First-principles data

- tetragonal Mn2PdCuN (space group P4/mmm): DFT-r2SCAN plasma frequency 2.33 eV, rms Fermi velocity 3.04 ×10⁵ m/s, resistivity times mean free path 33.4 ×10⁻¹⁶ Ω m², lowest plasma frequency 2.04 eV, highest plasma frequency 2.46 eV, resistivity times mean free path along best axis 31.2 ×10⁻¹⁶ Ω m²
- anti-Ruddlesden–Popper Ca4Bi2O(001) on cubic Xe(100): r2SCAN+rVV10 work of separation 0.137 J/m², shortest distance across 3.48 Å, interface dipole 0.329 eV
- orthorhombic HfO2 (space group Pbca): DFT-r2SCAN isochoric specific heat at 298 K 0.268 J/(g K)
- triclinic Rb4Th2(P2Se6)3 (space group P-1), Sb_{Se} center, crystallographic site 2i, (x, y, z) = (0.11, 0.27, 0.83): r2SCAN+rVV10 with HSE06 band edges emission width at 300 K (hole capture at charge -1) 0.32 eV
- monoclinic Na3Cr2PaSe6 (space group C2/m): DFT-r2SCAN site moments (Cr) 3.49 μB, site moments (Pa) 0.67 μB
- rhombohedral Hf2WCr3 (space group R-3m): DFT-r2SCAN states at the Fermi level 0.43 per eV per atom
- tetragonal YZnGa2Al (space group I-4m2): DFT-r2SCAN unscreened plasma energy of free electrons 4.41 eV, least unscreened plasma energy over polarisations 4.18 eV, lowest plasmon 14.25 eV, sunlight absorbed by an opaque piece 40 %, daylight through a 10 nm film 18 %, width of hyperbolic range 0.00 eV
- monoclinic InGaZnO4 (space group P2/m), Al_{Ga}-Si_{Ga} pair, alloy with ordered site occupancy: DFT-r2SCAN binding energy (positive if they attract) (Al_Ga(0) + Si_Ga(+1) → Al_Ga–Si_Ga(+1)) 0.05 eV
- tetragonal La4YAs5 (space group I4/m): r2SCAN+rVV10 field gradient Vzz (La) 1.79 ×10²¹ V/m², field gradient's asymmetry (La) 0.12, quadrupole coupling size (La) 8.92 MHz, highest NQR line (La) 1.91 MHz, field gradient Vzz (Y) 2.59 ×10²¹ V/m², field gradient's asymmetry (Y) 0.00
- hexagonal Au2Cu3In(10-10) (space group P-62m), t_film = 4.2 Å: DFT-HSE06 (remark: doubtful: it includes the strain energy of another functional's geometry) surface energy 1.05 J/m²
- TaPt6Cu5 (space group Cmmm): DFT-r2SCAN states at the Fermi level 0.33 per eV per atom
- rhombohedral Sc3Ag2Zn7 (space group R-3m): DFT-r2SCAN unscreened plasma energy of free electrons 4.75 eV, least unscreened plasma energy over polarisations 4.55 eV, lowest plasmon 12.14 eV, plasmonic quality −ε1/ε2 at 633 nm 0.67, sunlight absorbed by an opaque piece 36 %, daylight through a 10 nm film 43 %
- rhombohedral Ga3Al2N4P (space group R3m): v2-sregTM density of states within about 0.2 eV of the Fermi level 0.071 states/eV per atom
- monoclinic FeTa2O6(010) (space group C2/m), t_film = 3.8 Å: DFT-r2SCAN (remark: doubtful) theoretical band gap 0.50 eV
- rhombohedral MgCN2 (space group R-3m), Si_{N} center, under the most favorable growth conditions for the defect: r2SCAN with HSE06 band edges (remark: further charges may be stable) formation energy with Fermi level in mid gap 7.77 eV
- γ-MnP4, Vac_{P} center, 4a site (0.29, 0.06, 0.52), most favorable growth conditions for the defect: r2SCAN with HSE06 band edges (remark: further charges may be stable) formation energy with Fermi level in mid gap 2.64 eV
- monoclinic C7H4AgNO2S2 (space group P21/c): r2SCAN + SOC r2SCAN gap with the coupling 1.79 eV
- monoclinic C12H12CoN4O4 (space group C2/c): DFT-HSE06 theoretical band gap 3.54 eV
- rhombohedral TlCaSCl (space group R3m): r2SCAN+rVV10 distance to the next valence band 0.47 eV
- delafossite CuAlO2 (space group R-3m): DFT-r2SCAN rms displacement along one axis (O, 0 K) 4.7 pm, rms displacement along one axis (O, 300 K) 6.2 pm, rms displacement along one axis (Al, 0 K) 4.1 pm, rms displacement along one axis (Al, 300 K) 5.8 pm, rms displacement along one axis (Cu, 0 K) 4.5 pm, rms displacement along one axis (Cu, 300 K) 8.8 pm
- hexagonal ordered LaNiGe0.5Si0.5 (space group P-6m2): RPA@r2SCAN (remark: doubtful: it includes the strain energy of another functional's geometry) formation energy -0.67 eV per atom
- rhombohedral Na4H3Cl (space group R-3m): DFT-r2SCAN electron density of states mass 1.4 m_e, effective density of conduction states at 300 K 4.1e+19 per cm³, distance to the next conduction band 0.62 eV, hole mass 3.6 m_e, hole density of states mass 14 m_e, effective density of valence states at 300 K 1.3e+21 per cm³
- rhombohedral MgAl2TiO6 (space group R3), Be_{Al} center, Wyckoff site 3a, x = 0, y = 0, z = 0.21: DFT-HSE06 transition level above valence band (0/-1) 0.90 eV, transition level below conduction band (0/-1) 4.34 eV
- hexagonal RhCuAl2 (space group P63mc): DFT-HSE06 lowest optical phonon at the zone centre (negative if imaginary) 77.33 cm⁻¹